Simulation summary

Q: What does r²SCAN+rVV10 give for HgCdGeSe4 [I-4]?
A: The Ge–Se nearest-neighbor distance is 2.37 Å, the Cd–Se nearest-neighbor distance is 2.67 Å and the Hg–Se nearest-neighbor distance is 2.67 Å.

Task: estimate the DFT-r2SCAN result for PuSe [R-3m].
Answer: Pu–Se nearest-neighbor distance 2.95 Å

Task: estimate the DFT-r2SCAN result for CdB2O2(OH)4 [C2/c].
Answer: H–O nearest-neighbor distance 0.97 Å, B–O nearest-neighbor distance 1.46 Å and Cd–O nearest-neighbor distance 2.30 Å

Q: What does DFT-r2SCAN give for AgInF4 [Cmmm]?
A: The In–F nearest-neighbor distance is 2.02 Å and the Ag–F nearest-neighbor distance is 2.40 Å.

Q: What does r²SCAN+U give for NaMn3(HPO4)2(PO4) [C2/c]?
A: The H–O nearest-neighbor distance is 1.04 Å, the P–O nearest-neighbor distance is 1.52 Å, the Mn–O nearest-neighbor distance is 2.12 Å and the Na–O nearest-neighbor distance is 2.33 Å.

Q: What does DFT-r2SCAN give for Na3(CO3)2 [Pnnm]?
A: The C–O nearest-neighbor distance is 1.28 Å and the Na–O nearest-neighbor distance is 2.30 Å.

Q: What does DFT-r2SCAN give for RhInGe [P-62m]?
A: The Rh–Ge nearest-neighbor distance is 2.59 Å and the Rh–In nearest-neighbor distance is 2.75 Å.

Task: estimate the r²SCAN+rVV10 result for BaSc2Bi2S [P4/mmm].
Answer: Sc–S nearest-neighbor distance 2.45 Å, Sc–Bi nearest-neighbor distance 3.11 Å and Ba–S nearest-neighbor distance 3.59 Å

Task: estimate the r²SCAN+rVV10 result for Rb3Al2As3 [P21/m].
Answer: Al–As nearest-neighbor distance 2.44 Å and Rb–As nearest-neighbor distance 3.37 Å

Q: What does DFT-r2SCAN give for PtAg3 [P4/mmm]?
A: The shortest Ag–Ag bond length is 2.84 Å and the shortest Pt–Pt bond length is 2.84 Å.

Task: estimate the r²SCAN+U result for Fr3VCl6·4H2O [Immm].
Answer: O–H nearest-neighbor distance 0.99 Å, V–O nearest-neighbor distance 1.99 Å, H–Cl nearest-neighbor distance 2.07 Å, V–Cl nearest-neighbor distance 2.38 Å and Fr–Cl nearest-neighbor distance 3.53 Å

Q: What does r²SCAN+U give for AgCoPaO4 [Imma]?
A: The Co–O nearest-neighbor distance is 2.10 Å, the Pa–O nearest-neighbor distance is 2.14 Å and the Ag–O nearest-neighbor distance is 2.29 Å.

Task: estimate the DFT-r2SCAN result for Sr2AuGa3 [Pmm2].
Answer: shortest Ga–Ga bond length 2.51 Å, Au–Ga nearest-neighbor distance 2.58 Å, Sr–Au nearest-neighbor distance 3.38 Å and Sr–Ga nearest-neighbor distance 3.38 Å

Q: What does DFT-r2SCAN give for Sc3Ag4Ge4 [Immm]?
A: The Ag–Ge nearest-neighbor distance is 2.52 Å and the Sc–Ge nearest-neighbor distance is 2.98 Å.

Task: estimate the DFT-r2SCAN result for Nb4SnB2P [P-6m2].
Answer: Nb–B nearest-neighbor distance 2.26 Å, Nb–P nearest-neighbor distance 2.56 Å and Nb–Sn nearest-neighbor distance 2.96 Å

Task: estimate the DFT-r2SCAN result for Rh2IrCu [P4/mmm].
Answer: Rh–Cu nearest-neighbor distance 2.62 Å and Rh–Ir nearest-neighbor distance 2.66 Å

Q: What does DFT-r2SCAN give for MnNiZn2 [I4/mmm]?
A: The Mn–Zn nearest-neighbor distance is 2.61 Å and the Ni–Zn nearest-neighbor distance is 2.61 Å.

Task: estimate the DFT-r2SCAN result for Sc2Mn2Ni15 [R-3m].
Answer: shortest Ni–Ni bond length 2.34 Å, Mn–Ni nearest-neighbor distance 2.47 Å and Sc–Ni nearest-neighbor distance 2.85 Å

Task: estimate the r²SCAN+U+rVV10 result for CoGa2Br6Cl2 [C2/m].
Answer: Ga–Cl nearest-neighbor distance 2.22 Å, Ga–Br nearest-neighbor distance 2.28 Å and Co–Cl nearest-neighbor distance 2.50 Å

Q: What does r²SCAN+U give for Cs2UI2Br4 [I4/mmm]?
A: The U–Br nearest-neighbor distance is 2.77 Å, the U–I nearest-neighbor distance is 3.06 Å and the Cs–I nearest-neighbor distance is 4.04 Å.

Q: What does DFT-r2SCAN give for BaCuIrO5 [P-1]?
A: The Cu–O nearest-neighbor distance is 1.84 Å, the Ir–O nearest-neighbor distance is 1.88 Å and the Ba–O nearest-neighbor distance is 2.67 Å.

Q: What does r²SCAN+rVV10 give for C14H18N4O2 [P-1]?
A: The H–O nearest-neighbor distance is 0.98 Å, the C–H nearest-neighbor distance is 1.08 Å, the C–N nearest-neighbor distance is 1.32 Å and the shortest C–C bond length is 1.37 Å.

Task: estimate the r²SCAN+rVV10 result for GeSb4S7 [P-3m1].
Answer: Sb–S nearest-neighbor distance 2.65 Å and Ge–S nearest-neighbor distance 2.71 Å

Q: What does r²SCAN+rVV10 give for La4AuTe3 [Cmmm]?
A: The La–Au nearest-neighbor distance is 3.08 Å and the La–Te nearest-neighbor distance is 3.20 Å.

Task: estimate the DFT-r2SCAN result for La2Ir2Si2B [C2/m].
Answer: Ir–B nearest-neighbor distance 1.96 Å, Ir–Si nearest-neighbor distance 2.40 Å and La–B nearest-neighbor distance 2.84 Å

Task: estimate the r²SCAN+U result for BaFeTeO6 [P312].
Answer: Te–O nearest-neighbor distance 1.93 Å, Fe–O nearest-neighbor distance 1.96 Å and Ba–O nearest-neighbor distance 2.70 Å

Task: estimate the r²SCAN+rVV10 result for Cs2PdCl2F2 [Cmmm].
Answer: Pd–F nearest-neighbor distance 1.98 Å, Pd–Cl nearest-neighbor distance 2.31 Å and Cs–F nearest-neighbor distance 3.04 Å

Task: estimate the DFT-r2SCAN result for Hf3CuZn12 [P4/mmm].
Answer: Cu–Zn nearest-neighbor distance 2.59 Å, shortest Zn–Zn bond length 2.59 Å and Hf–Zn nearest-neighbor distance 2.80 Å

Task: estimate the r²SCAN+U result for Mn3Cr3Te2O16 [P1].
Answer: Mn–O nearest-neighbor distance 1.86 Å, Te–O nearest-neighbor distance 1.90 Å and Cr–O nearest-neighbor distance 1.93 Å

Q: What does DFT-r2SCAN give for Y2Co12Si7 [P-6]?
A: The Co–Si nearest-neighbor distance is 2.17 Å and the Y–Si nearest-neighbor distance is 2.91 Å.

Task: estimate the DFT-r2SCAN result for Ti6IrSn [Pm-3].
Answer: shortest Ti–Ti bond length 2.42 Å, Ti–Ir nearest-neighbor distance 2.82 Å and Ti–Sn nearest-neighbor distance 2.89 Å

Task: estimate the r²SCAN+rVV10 result for TlNpH2Cl8 [P-1].
Answer: H–Cl nearest-neighbor distance 1.30 Å, Np–Cl nearest-neighbor distance 2.49 Å and Tl–Cl nearest-neighbor distance 3.47 Å